Computed values

PBEsol predicts that ZnCd<sub>5</sub>Se<sub>3</sub>TeS<sub>2</sub> (Pm, no. 6) has a longitudinal sound speed in the polycrystalline material of 3.757 km/s, a polycrystalline transverse sound velocity of 1.768 km/s and a Debye temperature (elastic) of 197.9 K.
PET-OMAD-S (machine-learned potential) predicts that TiRuRhAl (F-43m, no. 216) has a longitudinal sound speed in the polycrystalline material of 6.521 km/s, a polycrystalline transverse sound velocity of 3.708 km/s and a Debye temperature (elastic) of 513.8 K.
PBEsol gives BaSr7Au4 (P3m1) a longitudinal sound speed in the polycrystalline material of 2.170 km/s, a polycrystalline transverse sound velocity of 1.072 km/s and a Debye temperature (elastic) of 103.7 K.
PBEsol gives InGa3SbAs3 (Pm) a longitudinal sound speed in the polycrystalline material of 4.383 km/s, a polycrystalline transverse sound velocity of 2.498 km/s and a Debye temperature (elastic) of 281.1 K.